DFT results

compound  space group  functional  remark  result
LiZn (111)/TaB2 (10-12), lattice match 4  -  r2SCAN+rVV10  -  shortest nearest-neighbor distance across the interface 2.16 angstrom; Φ(LiZn) − Φ(TaB2) -1.12 eV
amorphous Ge26Te67Se7  -  r2SCAN+rVV10  a learned potential made the glass  harmonic vibrational heat capacity per unit mass at 500 K 0.224 J/(g K); harmonic vibrational heat capacity per unit mass at 600 K 0.225 J/(g K)
ordered Cs0.5K0.5I  P4/mmm, no. 123  G0W0 with spin-orbit coupling  -  computed band gap 6.0 eV
InSi  P-3m1  DFT (r2SCAN)  -  magnetic moment 0.0 Bohr magnetons per atom